According to DFT-r2SCAN, tetragonal Rh2ZnSn (space group P4/mmm) has a CIELAB lightness of 74, a CIE a* of 5, a b* of -1 and a CIE 1976 a,b chroma of 5.
At the DFT-r2SCAN level, tetragonal Hf2TiCu (space group P4/mmm) shows an absolute value of eQV_zz/h at the titanium nucleus of 3.70 MHz, a frequency of the uppermost Ti NQR line of 0.793 MHz, an electric field gradient Vzz at Cu of -2.66 ×10²¹ V/m², a Cu quadrupolar asymmetry parameter ηQ of 0.00, an absolute value of eQV_zz/h at the copper nucleus of 14.1 MHz and a frequency of the uppermost Cu NQR line of 7.06 MHz.
At the DFT-r2SCAN level, triclinic CuNbO3 (space group P-1) shows an absolute value of eQV_zz/h at the niobium nucleus of 59.7 MHz and a frequency of the uppermost Nb NQR line of 9.76 MHz.
According to r2SCAN with spin–orbit coupling, electron transport in tetragonal Ba3Y2O6 (space group I4/mmm) has a Seebeck coefficient S at T = 600 K and doping concentration 1e+18 cm⁻³ of -617 μV K⁻¹, a Seebeck coefficient S at T = 600 K and doping concentration 1e+19 cm⁻³ of -419 μV K⁻¹, a Seebeck coefficient S at T = 600 K and doping concentration 1e+20 cm⁻³ of -221 μV K⁻¹ and a Seebeck coefficient S at T = 600 K and doping concentration 1e+21 cm⁻³ of -50 μV K⁻¹.
At the DFT-r2SCAN level, monoclinic Sr2GdBiO6 (space group P21/c) shows an average Bader volume of Sr of 17.0 Å^3, an average Bader volume of Gd of 14.2 Å^3, an average Bader volume of Bi of 12.4 Å^3 and an average Bader volume of O of 15.1 Å^3.
At the DFT-r2SCAN level, orthorhombic Ti2S (space group Pnma) (remark: metallic, and in good metals electrons carry most of the heat) shows a B/G of 1.80, a longitudinal wave velocity of 7.05 km/s, a shear wave velocity of 3.98 km/s, an average sound velocity of 4.43 km/s, a ΘD of 543 K and a theoretical minimum κL of 1.4 W m⁻¹ K⁻¹.
At the r2SCAN+rVV10 level, monoclinic Nb3BrCl7 (space group Cm) shows a per-atom electron population of the occupied Nb(4d) states of 3.7, a barycentre of the filled part of the Nb 4d band referenced to the valence band edge Ev of -3.41 eV, a per-atom electron population of the occupied Br(4p) states of 5.0, a barycentre of the filled part of the Br 4p band referenced to the valence band edge Ev of -5.53 eV, a per-atom electron population of the occupied Cl(3p) states of 5.3 and a barycentre of the filled part of the Cl 3p band referenced to the valence band edge Ev of -4.95 eV.
According to r2SCAN with spin–orbit coupling, hole transport in LuAP perovskite (remark: The holes are so heavy that they may hop rather than move in bands, which the calculation assumes) has a peak relaxation-time-normalized power factor at 300 K of 13 ×10¹⁰ W/(m K² s), a peak relaxation-time-normalized power factor at 600 K of 14 ×10¹⁰ W/(m K² s) and a peak relaxation-time-normalized power factor at 900 K of 13 ×10¹⁰ W/(m K² s).